Computed values

| Compound | Space group | System | Method | Remark | Result | measured |
|---|---|---|---|---|---|---|
| beta-silicon nitride | P63/m | Si antisite on the N site next to a Si antisite on the N site | DFT (r2SCAN) | - | pair binding energy (positive = bound) for Si_N⁺¹ + Si_N⁺¹ -> (Si_N–Si_N)⁺² -0.24 eV; pair binding energy (positive = bound) for Si_N⁻¹ + Si_N⁺¹ -> (Si_N–Si_N)⁰ 3.85 eV; pair binding energy (positive = bound) for Si_N⁻¹ + Si_N⁻¹ -> (Si_N–Si_N)⁻² 0.36 eV | - |
| GdCr3(BO3)4 (gadolinium chromium borate) | R32 | - | hybrid DFT (HSE06) | - | optical permittivity ε_opt 3.72; refraction index 1.93; optical birefringence 0.089; sub-bandgap reflectance 0.101; electronic polarizability 22.2 Å³ per formula unit | - |
| AlPt2Ba | Pnma | - | r2SCAN, from the Fermi surface | - | ⟨ħω_p⟩ 3.79 eV | - |
| non-crystalline ZnO-SnO2-Ga2O3-In2O3 (33.1 mol% SnO2, 11.4 mol% Ga2O3 and 2.9 mol% In2O3, balance ZnO) | - | - | DFT (r2SCAN) | a learned potential made the glass | zero-frequency dielectric constant 14.904 | - |
| rutile SnO2 | P42/mnm | O vacancy, in the growth that favours it most | r2SCAN with HSE06 band edges | - | defect formation energy E^f for a mid-gap Fermi level 0.00 eV | - |
| diamond (carbon) | - | substitutional Al dopant next to a C self-interstitial | DFT (r2SCAN) | Al_C–C_i(+2) has rearranged away from the named sites | charge-state transition level (+2/0) referenced to the VBM 0.79 eV | - |
| Al4Cu | R-3m | - | r2SCAN+rVV10 | - | atomic volume 14.9 Å^3/atom | - |
| Au2Ca8N3 | C2/m | - | DFT (r2SCAN) | - | Bader volume averaged over Ca sites 16.0 Å³; Bader volume averaged over Au sites 58.8 Å³; Bader volume averaged over N sites 22.6 Å³ | - |
| ordered Rb0.5K0.5AuS | Amm2 | - | r2SCAN+rVV10 | - | closest Au–S contact distance 2.32 Å; closest K–S contact distance 3.26 Å; closest Rb–S contact distance 3.28 Å | - |
| Li3NbO4 (lithium orthoniobate) | P2/c | Li antisite on the Nb site | r2SCAN with HSE06 band edges | - | zero-phonon line energy E_ZPL for capture of a hole by the defect with charge -3 2.80 eV; Franck-Condon shift d_FC for capture of a hole by a center of charge -3 2.17 eV; average phonon energy for hole capture in charge state -3 14 meV; lower bound on the Huang–Rhys factor S for hole capture in charge state -3 159.8; crossing-point barrier for nonradiative multiphonon hole capture by the center in charge state -3 0.05 eV | - |
| Pd2IrZr3 | Cmmm | - | DFT (r2SCAN) | - | atomic volume 18.4 Å^3/atom | - |
| ordered Cs0.75Na0.25Pb | Cmcm | - | r2SCAN shifted to the HSE06 gap | - | n(0) 3.46; optical permittivity ε_opt 11.9; refractive index at 589 nm 3.76; long-wavelength Δn 0.500; Δn at 589 nm 0.946; absorption threshold for vertical transitions at α = 1 μm⁻¹ 1.11 eV | - |
| Rb2Cd3(SO4)3(OH)2·2H2O | Cmc21 | - | DFT (r2SCAN) | - | computed smallest valence-to-conduction band separation at the same k-point 4.11 eV | - |
| SrMgGe3 | Cmcm | (001) surface, 4.0 Å film | TASK | doubtful | density of electronic states g(E) within roughly 0.2 eV on either side of the Fermi level 0.365 states/eV per atom | - |
| NbSr3NaO6 | R-3c | - | DFT (r2SCAN) | - | average Bader charge of Na 0.86 e; average Bader charge of Sr 1.59 e; average Bader charge of Nb 2.78 e; average Bader charge of O -1.40 e | - |
| KIF4 (potassium tetrafluoroiodate) | I4/mcm | - | hybrid DFT (HSE06) | - | computed smallest valence-to-conduction band separation at the same k-point 4.52 eV; computed SOC-corrected band gap 4.44 eV; computed spin-orbit-corrected direct band-gap energy 4.46 eV | - |
| Ru6TiSi5 | C2/m | neutral Si vacancy (site 3 of 3), 36-atom cell, chemical potentials of the pure elements | r2SCAN+SOC | doubtful: it includes the strain energy of another functional's geometry | defect formation energy 0.76 eV | - |
| Fe2Rh | I4/mmm | - | DFT (r2SCAN) | - | ρλ product along the least favorable axis 11.2 ×10⁻¹⁶ Ω m²; current spin polarization 50 % | - |
| ScNi3As2 | C2/m | - | DFT (r2SCAN) | - | ρλ product along the least favorable axis 35.4 ×10⁻¹⁶ Ω m² | - |
| SnCdPAs | I212121 | substitutional Se on the As site, 1/8 substitution | PET-OMat-S (machine-learned potential) | - | substitution energy -0.41 eV | - |
| ThFe4P12 | Im-3 | - | r2SCAN + SOC | The undoped crystal's own electrons and holes change the coefficient by 10 μV/K or more up to 10¹⁸ per cm³ at 900 K, and the second set's often at heavier doping and lower temperature too. Those values hang on the gap, and on giving electrons and holes the same relaxation time. r2SCAN usually makes a gap too narrow. HSE06 gives these bands a gap of 1.05 eV | thermopower S (undoped, T = 600 K) 372 μV K⁻¹; thermopower S (undoped, T = 900 K) 239 μV K⁻¹ | - |
| C7H7Cl2NO2S | P-1 | - | r2SCAN+rVV10 | - | computed bandgap energy 3.78 eV | - |
| spherocobaltite (cobalt carbonate) | - | - | LAK | - | lattice parameter along the a axis 4.694 Å; c lattice constant 14.990 Å | a = 4.68 Å (cobaltocalcite) |
| ordered Ga0.2Al0.8As | I-4m2 | +1% strain applied along the [110] axis | DFT (r2SCAN) | - | harmonic mean of the directional hole effective masses 0.257 m0; strain energy E_s 0.580 meV/atom; tension-positive uniaxial stress 0.838 GPa | - |
| Bi2RhBa6 | P21/c | - | r2SCAN+rVV10 | - | cohesive energy of the solid 3.41 eV/atom; density ρ 5.56 g/cc; formation energy with SOC -0.705 eV/atom | - |
| Cu2LaSrAs2 | P-3m1 | - | DFT (r2SCAN) | - | bulk modulus 76 GPa | - |
| Fm-3m Al(111) on Pnma CaH2(100) | - | - | r2SCAN+rVV10 | - | d_min (film–substrate) 1.78 Å; interface dipole potential 1.21 eV | - |
| pyrochlore V2Lu2O7 | - | - | r2SCAN+U | - | closest V–O contact distance 1.93 Å; closest Lu–O contact distance 2.14 Å | - |
| Ba5Ga2Bi5 | C2/m | - | r2SCAN+rVV10 | - | average Bader charge of Ba 1.23 e; average Bader charge of Ga -0.27 e; average Bader charge of Bi -1.12 e | - |
| Sc4NiC2Bi | P-6m2 | - | DFT (r2SCAN) | - | spectral position of the reflectivity minimum 460 nm; reflectance at the local minimum of the reflection spectrum 43 % | - |
| Fe4NbTi5 | P4/mmm | - | DFT (r2SCAN) | - | titanium 3d occupation number per atom 2.9; occupied Ti 3d band centre relative to E_F -2.33 eV; niobium 4d occupation number per atom 4.5; occupied Nb 4d band centre relative to E_F -1.87 eV; iron 3d occupation number per atom 7.0; occupied Fe 3d band centre relative to E_F -2.12 eV | - |
| non-crystalline ZrO2-Bi2O3-Nb2O5 (26 mol% Bi2O3 and 7.3 mol% Nb2O5, balance ZrO2) | - | - | r2SCAN+rVV10 | a learned potential made the glass | average BEC of Bi 4.26 e; average BEC of Nb 5.87 e; average BEC of O -2.64 e; average BEC of Zr 5.22 e | - |